Calculated properties

According to DFT (r2SCAN), the Ba-Mg-Ga compound BaMg4Ga (space group #51) has a resistivity–mean free path product along the worst axis of 53.1 ×10⁻¹⁶ Ω m².
According to hybrid DFT (HSE06), H2 K1 O6 Rb1 S2 (space group #2) (superlattice, 2/2 stacking) has a computed electronic band gap of 6.4 eV.
At the r2SCAN+rVV10 level, C4H13GaN2 (space group P-1) shows a Vzz(Ga) of -17.4 ×10²¹ V/m², an EFG asymmetry (Ga) of 0.59, an unsigned quadrupole coupling constant (QCC) of Ga of 72.0 MHz and a max. NQR freq. (Ga) of 38.0 MHz.
According to HSE06 + SOC, O5 Se2 Ti2 Y2 (space group #139) has a S (undoped, 600 K) of 13 uV/K and a S (undoped, 900 K) of -98 uV/K.
At the DFT (r2SCAN) level, the Ni-Rh-Pd compound NiRhPd (space group #107) shows an absorption cross section per particle volume (C_abs/V) for a small sphere immersed in water, 400 to 700 nm of 12 μm²/μm³ and an absorption cross section per particle volume (C_abs/V) for a small sphere immersed in water, 700 to 1350 nm of 2.4 μm²/μm³.
According to r2SCAN+D3(BJ), krypton (space group #194) has a computed electronic band gap of 8.0 eV. Experimentally, Kr (solid, Fm-3m) has a band gap of 11.6 eV (single crystal).
According to DFT (r2SCAN), cobalt orthogermanate (space group #122) has a modulus of rigidity of 31 GPa and an elastic modulus of 86 GPa.
At the r2SCAN+rVV10 level, C10H10Br2Cu2N2 (space group #2) shows a modulus of rigidity of 6.0 GPa, an elastic modulus of 16.3 GPa, a Poisson ratio (ν) of 0.35, a density of 2.69 g/cm3, a modulus of hydrostatic compression of 16.3 GPa and a universal elastic anisotropy (AU) of 6.8.
At the r2SCAN + SOC level, holes in As1 Ba1 Mg1 P1 Sr1 (space group #36) shows a Seebeck coefficient α for a doping density of 1e+18/cm³ at room temperature of 451 uV/K, a Seebeck coefficient α for a doping density of 1e+19/cm³ at room temperature of 263 uV/K, a Seebeck coefficient α for a doping density of 1e+20/cm³ at room temperature of 132 uV/K and a Seebeck coefficient α for a doping density of 1e+21/cm³ at room temperature of 52 uV/K.
At the r2SCAN+rVV10 with HSE06 band edges level, orthorhombic AgCuS (010) covered by orthorhombic BaZnOS (010) shows a VBO (BaZnOS − AgCuS) of -1.21 eV and a CBO (BaZnOS − AgCuS) of 1.04 eV.
According to DFT (r2SCAN), Rb6Ge2O7 (space group P21/c) has a C44 of 20.6 GPa, a C55 of 16.8 GPa, a C66 of 18.3 GPa, a C15 of 0.6 GPa, a C25 of 2.7 GPa and a C35 of -0.6 GPa.
According to hybrid DFT (HSE06), Ca3 P4 Si1 (space group #62) has a computed electronic band gap of 1.9 eV.